Calculated properties

| compound | symmetry | case | theory | remark | lowest zone-centre optic mode frequency (negative when imaginary) [1/cm] |
|---|---|---|---|---|---|
| CaCN2 | R-3m, rhombohedral | (0001) in-plane biaxial strain of -0.75% | PET-MAD-S 1.6 (machine-learned potential) | - | 257.3 |
| NaP3 | R-3m, rhombohedral | - | r2SCAN | doubtful: it relaxed to a cell whose proportions differ from the given one's by over 8% | 72.45 |